hexagonal Sb4Si3 (P6_3/m)
functional: PET-OMAD-S (machine-learned potential)
volume of the unit cell: 436.9 Å³
number of formula units Z: 2

W3Ir (Pm-3n)
functional: r2SCAN
volume of the unit cell: 124.8 Å³
number of formula units Z: 2
volume per atom: 15.61 Å³

trigonal Cr3CsO8 (P-3m1)
functional: r²SCAN+U
volume of the unit cell (Z = 1): 205.0 Å³

hexagonal LaPt5 (P6/mmm)
functional: r2SCAN
volume of the unit cell: 112.8 Å³
number of formula units Z: 1

L12 AlTi3
functional: r2SCAN
volume of the unit cell: 66.01 Å³
number of formula units Z: 1

InAl2AsSb2 (P3m1)
functional: PET-OMAD-S (machine-learned potential)
volume of the unit cell (Z = 1): 172.1 Å³

tetragonal BaO6SrZr2 (P4/mmm)
functional: PBEsol
volume of the unit cell: 144.2 Å³
number of formula units Z: 1

Ti4V2CN (P-3m1)
functional: SevenNet-0 (machine-learned potential)
volume of the unit cell: 106.8 Å³
number of atoms in the cell: 8

zinc blende InSb (F-43m)
functional: PBE
volume of the unit cell (8 atoms): 292.4 Å³
volume per atom: 36.55 Å³

hexagonal InZr2 (P6_3/mmc)
functional: PET-OMAD-S (machine-learned potential)
volume of the unit cell (Z = 2): 129.6 Å³
volume per atom: 21.61 Å³

tetragonal BaGeK2O4 (I-4)
functional: LAK
volume of the unit cell (Z = 2): 326.5 Å³
volume per atom: 20.40 Å³

ScGa3In2N6 (Pm)
functional: PET-OMat-S (machine-learned potential)
volume of the unit cell (Z = 1): 136.3 Å³